Computed values

amorphous Al63Y20Zr17 oxide by r²SCAN with HSE06's shift (remark: a learned potential made the glass) → calculated Tauc gap 5.654 eV, n at 633 nm 1.850
glassy (TiO2)0.35(ZrO2)0.33(SiO2)0.32 by r²SCAN with HSE06's shift (remark: a learned potential made the glass) → calculated Tauc gap 4.449 eV, n at 633 nm 2.009
glassy (In2O3)0.493(SnO2)0.358(WO3)0.149 by r²SCAN with HSE06's shift (remark: a learned potential made the glass) → calculated Tauc gap 2.727 eV, n at 633 nm 2.088
glassy P5Te60Se35 (at.%) by r²SCAN with HSE06's shift (remark: a learned potential made the glass; this method failed a lab check: Tauc gap, between like materials) → calculated Tauc gap 0.629 eV
amorphous Si52Ti25B14Ge9 oxide by r²SCAN with HSE06's shift (remark: a learned potential made the glass) → calculated Tauc gap 4.822 eV, n at 633 nm 1.652
amorphous Si61Zr21Ge18 oxide by r²SCAN with HSE06's shift (remark: a learned potential made the glass) → calculated Tauc gap 6.115 eV, n at 633 nm 1.637
glassy (SiO2)0.857(Al2O3)0.143 by r²SCAN with HSE06's shift (remark: a learned potential made the glass) → calculated Tauc gap 6.782 eV, n at 633 nm 1.490
glassy (HfO2)0.42(SiO2)0.31(ZrO2)0.27 by r²SCAN with HSE06's shift (remark: a learned potential made the glass) → calculated Tauc gap 5.459 eV, n at 633 nm 1.941
glassy (GeO2)0.526(ZnO)0.421(Al2O3)0.053 by r²SCAN with HSE06's shift (remark: a learned potential made the glass) → calculated Tauc gap 3.488 eV, n at 633 nm 1.834
glassy Ge28S72 (at.%) by r²SCAN with HSE06's shift (remark: a learned potential made the glass; this method failed a lab check: Tauc gap, between like materials) → calculated Tauc gap 2.284 eV
glassy (GeO2)0.831(WO3)0.144(Ga2O3)0.026 by r²SCAN with HSE06's shift (remark: a learned potential made the glass) → calculated Tauc gap 4.622 eV, n at 633 nm 1.698
glassy (HfO2)0.974(La2O3)0.026 by r²SCAN with HSE06's shift (remark: a learned potential made the glass) → calculated Tauc gap 5.408 eV, n at 633 nm 2.081
amorphous Al76Si24 oxynitride with 37% N by r²SCAN with HSE06's shift (remark: a learned potential made the glass) → calculated Tauc gap 4.848 eV, n at 633 nm 1.815
glassy (Al2O3)0.439(HfO2)0.288(ZrO2)0.144(SrO)0.129 by r²SCAN with HSE06's shift (remark: a learned potential made the glass) → calculated Tauc gap 5.630 eV, n at 633 nm 1.841
glassy Al0.57Ca0.43O1.05N0.157 by r²SCAN with HSE06's shift (remark: a learned potential made the glass) → calculated Tauc gap 4.570 eV, n at 633 nm 1.770
glassy Ge43Te33Se24 (at.%) by r²SCAN with HSE06's shift (remark: a learned potential made the glass; this method failed a lab check: Tauc gap, between like materials) → calculated Tauc gap 0.508 eV
amorphous As30Se45Te25 by r²SCAN with HSE06's shift (remark: a learned potential made the glass; this method failed a lab check: Tauc gap, between like materials) → calculated Tauc gap 1.128 eV
amorphous Bi69Si16Nb15 oxide by r²SCAN with HSE06's shift (remark: a learned potential made the glass) → calculated Tauc gap 3.507 eV, n at 633 nm 2.240
amorphous Al61B33Si6 oxynitride with 39% N by r²SCAN with HSE06's shift (remark: a learned potential made the glass) → calculated Tauc gap 4.811 eV, n at 633 nm 1.776
glassy (GeO2)0.59(TiO2)0.41 by r²SCAN with HSE06's shift (remark: a learned potential made the glass) → calculated Tauc gap 4.549 eV, n at 633 nm 1.917
glassy (SiO2)0.701(Al2O3)0.201(P2O5)0.097 by r²SCAN with HSE06's shift (remark: a learned potential made the glass) → calculated Tauc gap 6.988 eV, n at 633 nm 1.501
glassy (SiO2)0.741(Al2O3)0.094(B2O3)0.082(ZrO2)0.082 by r²SCAN with HSE06's shift (remark: a learned potential made the glass) → calculated Tauc gap 6.170 eV, n at 633 nm 1.517
glassy (La2O3)0.258(HfO2)0.453(TiO2)0.289 by r²SCAN with HSE06's shift (remark: a learned potential made the glass) → calculated Tauc gap 4.600 eV, n at 633 nm 2.103
glassy (B2O3)0.418(MgO)0.34(GeO2)0.241 by r²SCAN with HSE06's shift (remark: a learned potential made the glass) → calculated Tauc gap 5.534 eV, n at 633 nm 1.559
amorphous Al84Y16 oxide by r²SCAN with HSE06's shift (remark: a learned potential made the glass) → calculated Tauc gap 5.929 eV, n at 633 nm 1.740
glassy (Nb2O5)0.52(Bi2O3)0.3(La2O3)0.18 by r²SCAN with HSE06's shift (remark: a learned potential made the glass) → calculated Tauc gap 3.93 eV, n at 633 nm 2.245
glassy Ge5As11Se84 (at.%) by r²SCAN with HSE06's shift (remark: a learned potential made the glass; this method failed a lab check: Tauc gap, between like materials) → calculated Tauc gap 1.451 eV
glassy La0.39Al0.35Hf0.26O0.652N0.652 by r²SCAN with HSE06's shift (remark: a learned potential made the glass) → calculated Tauc gap 3.428 eV, n at 633 nm 2.272
glassy Si0.6Y0.23Zr0.17O1.169N0.477 by r²SCAN with HSE06's shift (remark: a learned potential made the glass) → calculated Tauc gap 4.236 eV, n at 633 nm 1.917
glassy (HfO2)0.974(Y2O3)0.026 by r²SCAN with HSE06's shift (remark: a learned potential made the glass) → calculated Tauc gap 5.510 eV, n at 633 nm 2.078
glassy (SiO2)0.613(Al2O3)0.156(TiO2)0.231 by r²SCAN with HSE06's shift (remark: a learned potential made the glass) → calculated Tauc gap 4.69 eV, n at 633 nm 1.649
glassy Al0.41Sr0.23Lu0.19Hf0.17O0.813N0.438 by r²SCAN with HSE06's shift (remark: a learned potential made the glass) → calculated Tauc gap 4.007 eV, n at 633 nm 2.012